With r2SCAN+rVV10, we obtain for monoclinic SiC2N6H12F6 (space group C2/m, monoclinic) a b-axis hole mass mh,b of 1.3 m₀ and a hole mass parallel to the c-axis of 2.0 m₀.